Calculated properties

We ran SevenNet-0 (machine-learned potential) on Co2GaV in Fm-3m and found that its volume of the conventional unit cell is 191.5 Å³, its number of formula units Z is 4 and its volume per atom is 11.97 Å³.
We ran r²SCAN on La2NbO5 in Cm and found that its unit cell volume is 506.9 Å³ and its number of formula units Z is 4.
We ran r²SCAN on CaLiPb2 in Fm-3m and found that its cell volume (16 atoms) is 427.4 Å³.
We ran r²SCAN on wurtzite InN in P63mc and found that its volume of the unit cell (4 atoms) is 62.64 Å³ and its volume per atom is 15.66 Å³.
When Na4Mn2O5 in Fddd is calculated with PBE+U, the volume of the unit cell is 1109 Å³, the number of formula units Z is 8 and the volume per atom is 12.60 Å³.
We ran MACE-MPA-0 (machine-learned potential) on InN2Sc in P3m1 and found that its unit cell volume is 60.93 Å³ and its number of formula units Z is 1.
We ran r²SCAN on wilkmanite (Ni3Se4) in C2/m and found that its conventional cell volume (14 atoms) is 237.7 Å³.
We ran r²SCAN on K3O8RbRu2 in P-3m1 and found that its unit cell volume is 272.9 Å³ and its number of formula units Z is 1.
We ran rev-vdW-DF2 on BiGaGe2S5 in P3m1 and found that its unit cell volume is 191.0 Å³ and its number of atoms in the cell is 9.
We ran RPBE on ClRb in Pm-3m and found that its unit cell volume (Z = 1) is 69.94 Å³.
When cubic Ba2O6TaY is calculated with HSE06+D3, the cell volume (Z = 4) is 587.2 Å³.
We ran SevenNet-l3i5 (machine-learned potential) on HfN7Ti4V2 in R3m and found that its unit-cell volume (hexagonal axes) is 404.9 Å³ and its number of formula units Z is 3.
When TaPd2 in Immm is calculated with SevenNet-l3i5 (machine-learned potential), the volume of the conventional unit cell is 95.87 Å³ and the number of atoms in the cell is 6.
We ran LDA on K2S in Fm-3m and found that its unit cell volume (12 atoms) is 373.9 Å³.
We ran r²SCANh on Cu6O4Sr in Pban and found that its conventional cell volume (Z = 2) is 328.7 Å³.
We ran HSE06 on Ba3Pd2P4 in C2/m and found that its unit cell volume is 428.3 Å³ and its number of formula units Z is 2.
We ran PBEsol on Nb2VW in Fm-3m and found that its unit-cell volume (Z = 4) is 255.2 Å³.
We ran GFN1-xTB (tight binding) on AlB5N5P in Amm2 and found that its volume of the conventional unit cell (Z = 2) is 262.8 Å³ and its volume per atom is 10.95 Å³.
We ran PET-OMAD-S (machine-learned potential) on PtSi3Sr in I4mm and found that its unit cell volume is 181.6 Å³, its number of formula units Z is 2 and its volume per atom is 18.16 Å³.
We ran PET-OMAD-S (machine-learned potential) on HfSi2Zr in P2_1/c and found that its unit cell volume (16 atoms) is 272.0 Å³.
We ran r²SCAN+U on CoFeNiO4 in Cm and found that its unit cell volume is 287.0 Å³ and its number of atoms in the cell is 28.
When F7LaRb3 in Cm is calculated with r²SCAN, the volume of the unit cell is 473.7 Å³ and the number of formula units Z is 2.
We ran PBEsol on FSSc in P4/nmm and found that its unit cell volume is 80.19 Å³, its number of formula units Z is 2 and its volume per atom is 13.37 Å³.
We ran LAK on elpasolite CrF6K2Na and found that its conventional cell volume (40 atoms) is 551.8 Å³ and its volume per atom is 13.79 Å³.